{"formula": "In7GeIrO8", "sg": "F-43m", "case": "interstitial H, in the growth that favours it most", "xc": "r²SCAN with HSE06 band edges", "formation energy (charge +1, Fermi level at VBM) [eV]": -0.76, "formation energy (charge 0, Fermi level at VBM) [eV]": 0.62}
{"formula": "C7H8N4Te", "sg": "P21", "xc": "r²SCAN+rVV10", "remark": "doubtful", "hole conductivity effective mass (directional harmonic mean) [m0]": 4.535}
{"formula": "C5H5BF4KNO", "sg": "Pbcm", "xc": "r²SCAN+rVV10", "mean K Bader volume [Å3]": 18.7, "mean B Bader volume [Å3]": 1.3, "mean C Bader volume [Å3]": 10.1, "mean O Bader volume [Å3]": 20.5, "mean N Bader volume [Å3]": 14.7, "mean H Bader volume [Å3]": 4.8}
{"formula": "Zr2Pd2GaBi", "sg": "I-42d", "case": "T/K = 300", "xc": "DFT (r2SCAN)", "frequency ω at which the normalized cumulative κL reaches 50% [1/cm]": 45, "frequency ω at which the normalized cumulative κL reaches 90% [1/cm]": 104}